DFT-r2SCAN predicts that V2SrAs2 in I4/mmm, no. 139 has a permittivity at 633 nm (ε1) of 3.6 and a permittivity at 633 nm (ε2) of 11. r2SCAN+rVV10 predicts that monolayer Bi2Te3 on VS2 has a unrelaxed work of separation of 0.285 J/m², a spacing of 3.326 Å, a work function of the contact of 5.636 eV and a change of vacuum level on adding the sheet of -0.386 eV. DFT-r2SCAN gives the Au3Hf2 (001) surface in P4/nmm, no. 129 (14.9 Å film) a surface energy of 2.86 J/m2. GW (G0W0 from r2SCAN) gives Cu4Zr2Te5S in Cm a computed smallest direct gap of 0.788 eV.